* C<sub>14</sub>H<sub>14</sub>CdN<sub>6</sub>O<sub>3</sub>S<sub>2</sub> (C2/c, No. 15): hybrid DFT (HSE06) calculated E<sub>gap</sub> 4.00 eV
* Ca<sub>2</sub>Mg<sub>3</sub>Pt<sub>2</sub>In (Cm, No. 8): DFT (r2SCAN) G-modulus 27.1 GPa, modulus of elasticity 70.2 GPa, Poisson's ratio σ 0.30, ρ<sub>calc</sub> 6.05 g/cm3, bulk modulus (K) 56.6 GPa, elastic anisotropy index Aᵁ 0.52
* Cu<sub>3</sub>Au(111)/Li<sub>2</sub>CO<sub>3</sub>(001) (zabuyelite structure) stack: r²SCAN+rVV10 (remark: this method failed a lab check: a work of adhesion's change between two substrates) ideal work of separation 0.420 J/m², adhesion energy W<sub>ad</sub> (capped at twice the metal's surface energy) 0.418 J/m², wetting angle θ 138 deg
* Li<sub>4</sub>GaOsO<sub>6</sub> (C2, No. 5): hybrid DFT (HSE06) calculated E<sub>g</sub> (direct) 2.84 eV
* Sn<sub>4</sub>SeS<sub>5</sub> (C2/m, No. 12): r²SCAN+rVV10 elastic stiffness constant C<sub>46</sub> -8.9 GPa
* Ag<sub>2</sub>ZnSnS<sub>4</sub> (silver zinc tin sulfide) (I-42m, No. 121): DFT (r2SCAN) formation enthalpy -0.48 eV per atom
* MnCoRh<sub>2</sub> (P4/mmm, No. 123): DFT (r2SCAN) unscreened plasma frequency 5.47 eV, root-mean-square Fermi velocity 4.96 ×10⁵ m/s, product of electrical resistivity ρ and carrier mean free path λ 9.54 ×10⁻¹⁶ Ω m², minimum plasma energy ħω_p 5.29 eV, maximum plasma frequency 5.80 eV, ρλ product along the best axis 8.12 ×10⁻¹⁶ Ω m²
* TlAg<sub>2</sub>GaTe<sub>4</sub> (I-4, No. 82): r²SCAN+rVV10 DOS at E<sub>F</sub> with SOC 0.008 per eV per atom
* antiperovskite Fe3SnN (Pm-3m): DFT (r2SCAN) elastic stiffness constant C<sub>11</sub> 289 GPa, elastic stiffness constant C<sub>12</sub> 72.2 GPa, elastic stiffness constant C<sub>44</sub> 65.6 GPa
* TiMnSn<sub>4</sub> (P6<sub>2</sub>22, No. 180): DFT (r2SCAN) G-modulus 34 GPa, modulus of elasticity 88 GPa
* Ni<sub>8</sub>GeSi<sub>7</sub> (P-1, No. 2), neutral v<sub>Si</sub>, Wyckoff position 2i (0.45, 0.86, 0.63), Si-rich limit: DFT (r2SCAN) E<sub>form</sub> 1.65 eV
* FrCuAmS<sub>3</sub> (Cmcm, No. 63): r²SCAN+rVV10 magnetic moment per atom 0.00 μB per atom
* KGeICl<sub>2</sub> (P2<sub>1</sub>/m, No. 11): r²SCAN+rVV10 absolute value of the nuclear quadrupole coupling constant of germanium 44.6 MHz, highest pure quadrupole resonance frequency of germanium 7.43 MHz, principal component of the electric field gradient at the iodine site 45.1 ×10²¹ V/m², EFG asymmetry parameter η at the I site 0.16, absolute value of the nuclear quadrupole coupling constant of iodine 750 MHz, highest pure quadrupole resonance frequency of iodine 224 MHz
* Rb<sub>2</sub>TiBr<sub>5</sub> (Pmmm, No. 47): r²SCAN+U+rVV10 cell volume per atom 35.5 Å3/atom
* LaScZn<sub>4</sub> (P6/mmm, No. 191): DFT (r2SCAN) λ at the reflectance dip 570 nm, reflectivity at the dip 49 %
* epsilon-cobalt monosilicide: DFT (LDA) cell volume per atom 10.3 Å3/atom
* Y4AsTe2Se (P2/m): r²SCAN+rVV10 formation enthalpy -1.80 eV per atom
* CsEr<sub>6</sub>CI<sub>12</sub> (R-3, No. 148): r²SCAN+rVV10 (remark: 4f levels left out) E<sub>hull</sub> 3 meV per atom, ρ<sub>calc</sub> 6.26 g/cm3, total magnetic moment without the 4f contribution 0.00 μB per formula unit, DFT+SOC formation energy -1.459 eV per atom
* InAlTe<sub>3</sub> (Cc, No. 9): PET-MAD-S 1.6 (machine-learned potential) formation enthalpy -0.52 eV per atom
* Ta<sub>3</sub>V<sub>3</sub>B<sub>4</sub> (Amm2, No. 38): DFT (r2SCAN) ε<sub>2</sub> at 3 eV excluding the intraband (Drude) term 17, ε<sub>2</sub> at 5 eV excluding the intraband (Drude) term 12
* Zr<sub>2</sub>N<sub>2</sub>Se (P6<sub>3</sub>/mmc, No. 194), N<sub>Se</sub>: hybrid DFT (HSE06) trap level E<sub>t</sub> − E<sub>v</sub> (0/−1) 0.01 eV, trap depth E<sub>c</sub> − E<sub>t</sub> (0/−1) 1.14 eV
* SrLa<sub>3</sub>VO<sub>8</sub> (Cmcm, No. 63): DFT (r2SCAN) (remark: has imaginary modes) high-frequency dielectric constant ε<sub>∞</sub> 3.91, refractive index (RI) 1.98, linear birefringence 0.061, normal-incidence reflectance below the band gap 0.108, electronic polarizability α<sub>e</sub> 24.8 Å³ per formula unit, max. polar LO freq. 891 cm-1
* PtTe (R-3m, No. 166), S<sub>Te</sub>, 1-in-14 replacement: r²SCAN+D3(BJ) substitution energy E<sub>sub</sub> 0.15 eV
* cubic YPd<sub>3</sub>(110)/rhombohedral Ba<sub>3</sub>Nb<sub>2</sub>O<sub>8</sub>(01-12) stack, fit 2: r²SCAN+rVV10 minimum interfacial distance 2.18 Å, interface dipole 1.09 eV